First-principles data

compound  symmetry  system  method  remark  result
V5Mn4P4  I4/m  -  r2SCAN  -  electric field gradient V_zz at Mn 1.27 ×10²¹ V/m²; η of the EFG at Mn 0.48; Mn quadrupolar coupling constant C_Q (absolute value) 10.2 MHz; highest nuclear quadrupole resonance frequency of manganese 2.93 MHz; electric field gradient V_zz at P 2.39 ×10²¹ V/m²; η of the EFG at P 0.15
AgCuBa₂Sb₂  P6̄m2  -  r2SCAN+rVV10  -  ΔE_hull 18 meV atom⁻¹; cohesion energy 3.75 eV per atom; volumetric mass density 6.35 g cm⁻³; ΔH_f (incl. SOC) -0.864 eV per atom
Cu₂TlNaF₈  I422  -  r2SCAN  -  ΔE_hull 0.0 meV atom⁻¹; cohesion energy 3.62 eV per atom; volumetric mass density 5.80 g cm⁻³; ΔH_f (incl. SOC) -2.106 eV per atom
Ni₉Zr₂Hf  P4/mmm  -  r2SCAN  -  mean Bader effective charge Q_B of Hf 1.62 e; mean Bader effective charge Q_B of Zr 1.59 e; mean Bader effective charge Q_B of Ni -0.53 e
Al₆Ga₁₂Pd  R3̄  -  r2SCAN  -  volume per atom 18.2 Å³ per atom
Ra3Co2O7  P2/c  -  r2SCAN  -  ΔE_f -1.97 eV per atom
Hf₂TiO₆  P3̄1m  -  PBEsol  without LO-TO splitting  highest phonon wavenumber at q = 0 (without LO–TO splitting) 733 cm-1
monoclinic HfO₂  P2₁/c  carbon-fluorine pair (C_{O}–Fᵢ)  PBE0  C_O–F_i(+3) can rearrange into a lower defect; C_O–F_i(+1) can rearrange into a lower defect; C_O–F_i can rearrange into a lower defect  ε(+/3+) − E_v 3.24 eV
PaScMg₂S₆  R3  -  r2SCAN  -  in-plane (ab) hole effective mass 2.4 m_e; hole effective mass along c 2.3 m_e
AlCo₄Fe  C2/m  -  r2SCAN+rVV10  -  elongation of the equilibrium crystal habit 1.01; flatness of the Wulff construction 1.01; mean surface energy of the equilibrium morphology 2.716 J m-2; E_f of a 5 nm nanoparticle 0.044 eV per atom; ECS sphericity 0.94
C₂₈H₂₈P₆  P1̄  -  HSE06  -  computed direct band gap 3.90 eV; bandgap calculated with spin–orbit coupling (SOC) 3.88 eV
hexagonal BiNa₃  P6₃/mmc  -  r2SCAN + SOC  The undoped crystal's own electrons and holes change the coefficient by 10 μV/K or more up to 10¹⁹ per cm³ at 300 K, up to 10²⁰ at 600 K and up to 10²⁰ at 900 K, and the second set's often at heavier doping and lower temperature too. Those values, of which some even have their sign reversed, hang on the gap, and on giving electrons and holes the same relaxation time. r2SCAN can close a real gap  intrinsic Seebeck coefficient at 300 K -41 μV/K; intrinsic Seebeck coefficient at 600 K -52 μV/K; intrinsic Seebeck coefficient at 900 K -57 μV/K
ordered GaTe₀.₇₅Se₀.₂₅  P3m1  at a pressure of 1.5 GPa  r2SCAN+D3(BJ)  -  minimum optical phonon frequency ω_min at the Γ point (imaginary modes negative) 22.42 cm-1
Ag₃Cu₂  C2/m  -  GAM  doubtful: the k-mesh, or the interpolation on it, may be too coarse  D(E) averaged from about 0.4 eV below to about 0.4 eV above E_F 0.275 states/eV per atom
Ga₄Rh₂Ba₃  C2/m  -  r2SCAN  -  volume per atom 26.3 Å³ per atom
P63/mmc Cr2AlC(0001) on F-43m GaP(111)B  -  -  r2SCAN+rVV10  -  smallest cross-interface atomic separation 2.28 angstrom; interface dipole barrier -0.730 eV